Simulation summary

According to PBEsol, CdGa2Pd2 (space group P-3m1) has a volume of the unit cell (5 atoms) of 86.38 Å³ and a volume per atom of 17.28 Å³.
At the AM05 level, SrAuAs (space group P-6m2) shows a unit cell volume (3 atoms) of 73.45 Å³.
At the HSE06+D3 level, Cl6HfHg3 (space group P-1) shows a cell volume V (Z = 1) of 262.5 Å³.
At the r2SCAN level, CaCd2P2 (space group P-3m1) shows a unit cell volume (Z = 1) of 111.9 Å³ and a volume per atom of 22.37 Å³.
According to r2SCAN, AsF6Li (space group R-3) (remark: doubtful: two programs disagree under PBEsol) has a unit cell volume (hexagonal axes, 24 atoms) of 269.7 Å³ and a volume per atom of 11.24 Å³.
According to r2SCAN, BeB12C2 (space group R-3m) has a unit cell volume (hexagonal axes) of 333.9 Å³ and a number of atoms in the cell of 45.
According to r2SCAN, CaO2 (space group I4/mmm) has a unit-cell volume of 71.94 Å³ and a number of atoms in the cell of 6.
According to rev-vdW-DF2, Bi2CuInO2S2 (space group P-4m2) has a volume of the conventional unit cell of 149.1 Å³ and a number of atoms in the cell of 8.
At the N12 level, C2HfTiW (space group R3m) shows a conventional cell volume (hexagonal axes, 15 atoms) of 181.6 Å³.
According to r2SCAN+D3(BJ), HfSe2SnTe2 (space group C2/m) (remark: doubtful: it relaxed to a cell whose proportions differ from the given one's by over 8%) has a cell volume V of 356.9 Å³, a number of formula units Z of 2 and a volume per atom of 29.74 Å³.
At the r2SCAN level, Sr3Zn (space group P4/mmm) shows a conventional cell volume of 167.6 Å³ and a number of formula units Z of 1.
At the PBEsol level, PtRh2 (space group P63/mcm) shows a unit cell volume (Z = 4) of 168.4 Å³.
At the r2SCAN+rVV10 level, Cl3Mn (space group R-3c) shows a unit-cell volume (hexagonal axes, 24 atoms) of 507.1 Å³.
According to GAM, AuPd2Zr (space group Fmmm) has a volume of the conventional unit cell of 280.8 Å³ and a number of formula units Z of 4.
At the r2SCAN level, stillwellite-type SrBPO5 (space group P3221) shows a unit cell volume (24 atoms) of 278.4 Å³.
According to rMS-RPBEl, Sn3Te (space group P4/mmm) has a cell volume V (4 atoms) of 119.7 Å³ and a volume per atom of 29.92 Å³.
At the PET-OMat-S (machine-learned potential) level, AuHfIrPt (space group Pmmm) shows a unit cell volume (4 atoms) of 66.46 Å³.
At the PBEsol level, HgZnSe2 (space group R-3m) shows a unit-cell volume (hexagonal axes) of 246.5 Å³, a number of formula units Z of 3 and a volume per atom of 20.54 Å³.
At the LDA level, MgSSe5Zn5 (space group Pm) shows a cell volume V of 266.9 Å³, a number of formula units Z of 1 and a volume per atom of 22.24 Å³.
According to r2SCAN, Ti6CN5 (space group P-31m) has a unit cell volume of 115.2 Å³, a number of formula units Z of 1 and a volume per atom of 9.596 Å³.
At the HSE06 level, Ac2O4SeSi (space group Pbcm) shows a cell volume V of 561.0 Å³ and a number of atoms in the cell of 32.
At the r2SCAN+SOC level, AgCu2Pt (space group I-4m2) shows a unit cell volume of 111.5 Å³, a number of atoms in the cell of 8 and a volume per atom of 13.94 Å³.
At the r2SCAN level, MgO6Sr2Tc (space group Fm-3m) shows a unit cell volume (Z = 4) of 486.0 Å³ and a volume per atom of 12.15 Å³.
At the MACE-MPA-0 (machine-learned potential) level, C4NbSiZr2 (space group P3m1) shows a volume of the unit cell of 116.4 Å³ and a number of formula units Z of 1.